Simulation summary

optB86b-vdW predicts that Y3PtTeI2 (R3m) has a unit cell volume (hexagonal axes) of 638.4 Å³, a number of atoms in the cell of 21 and a volume per atom of 30.40 Å³. DFT (r2SCAN) predicts that LiSeAsS (Cm) has a unit cell volume of 164.9 Å³ and a number of formula units Z of 2. r²SCAN+U+rVV10 predicts that CoVO4 (P2/c, #13) has a unit cell volume of 107.4 Å³, a number of formula units Z of 2 and a volume per atom of 8.950 Å³. PET-OMat-S (machine-learned potential) gives Ta4WC5 (Immm, #71) a unit cell volume of 221.5 Å³, a number of atoms in the cell of 20 and a volume per atom of 11.08 Å³.